## MnZn2CoSe4 in P-42m
DFT (PBEsol) results
remark: doubtful
volume of the conventional unit cell (8 atoms): 169.6 Å³

## VO2F in P2_1/c
r2SCAN+rVV10 results
volume of the conventional unit cell: 404.5 Å³
number of formula units Z: 8

## Hg3AsF6 in P-31m
r2SCAN+rVV10 results
volume of the conventional unit cell (Z = 1): 159.0 Å³

## L11 PtCu
AM05 results
volume of the conventional unit cell (hexagonal axes, Z = 3): 79.76 Å³